According to r2SCAN+U, nickel rhodite in Imma has an E$_{hull}$ (compound itself excluded from the hull) of 48 meV/atom.

At the r2SCAN+rVV10 level, SnAg$_2$Te$_2$ in P$\bar{3}$m1 shows an E$_{hull}$ (compound itself excluded from the hull) of 35 meV/atom.